We ran r2SCAN with HSE06 band edges on the point defect Ca<sub>Ge</sub> in CaGe<sub>4</sub>O<sub>9</sub> [C2, no. 5] (Wyckoff site 4c, atomic coordinates 0.22, 0.29, 0.32) (remark: further charges may be stable) and found that its zero phonon line (electron capture at charge -1) is 3.08 eV, its relaxation energy (electron capture at charge -1) is 2.27 eV, its mean phonon energy (electron capture at charge -1) is 42 meV and its classical barrier to nonradiative capture (electron capture at charge -1) is 0.07 eV.
When CuPt-ordered Ga2AsP [R3m] is calculated with r2SCAN with spin–orbit coupling, the undoped conductivity over relaxation time (900 K) is 0.0014 ×10¹⁸ per Ω m s.